Simulation summary

At the PBEsol level, Hg2CdSTe2 (I-4m2) shows a conventional cell volume (Z = 2) of 375.4 Å³.
At the BEEF-vdW level, Br4I2MgTh (C2/m) shows a conventional cell volume of 677.4 Å³ and a number of formula units Z of 2.
According to r2SCAN-L, Y2CS (R-3m) has a conventional cell volume (hexagonal axes, 12 atoms) of 226.1 Å³.
According to r2SCAN, Ag16O48PtTa15 (R-3) has a conventional cell volume (hexagonal axes, 240 atoms) of 2892 Å³.
At the r2SCAN+D3(BJ) level, TlInCl4Br2 (P1) shows a conventional cell volume (Z = 1) of 234.0 Å³.
At the CHGNet 0.3.0 (machine-learned potential) level, IrRu4 (P-3m1) shows a conventional cell volume (10 atoms) of 140.7 Å³ and a volume per atom of 14.07 Å³.
According to SevenNet-0 (machine-learned potential), ordered Rb0.8K0.2H (R-3m) has a conventional cell volume (hexagonal axes) of 814.2 Å³ and a number of atoms in the cell of 30.
At the r2SCAN+rVV10 level, FeNbO4 (C2/m) shows a conventional cell volume of 303.6 Å³, a number of atoms in the cell of 24 and a volume per atom of 12.65 Å³.
According to SevenNet-0 (machine-learned potential), B2 AlTi has a conventional cell volume of 32.42 Å³ and a number of atoms in the cell of 2.
At the LDA level, Hg2AsI (R3m) shows a conventional cell volume (hexagonal axes, 12 atoms) of 384.1 Å³.
According to r2SCAN, RuNi2Pt2Pd (P4mm) (remark: doubtful) has a conventional cell volume (6 atoms) of 80.43 Å³ and a volume per atom of 13.40 Å³.
At the Tersoff (force field) level, O2Si (Ima2) shows a conventional cell volume (Z = 8) of 450.4 Å³.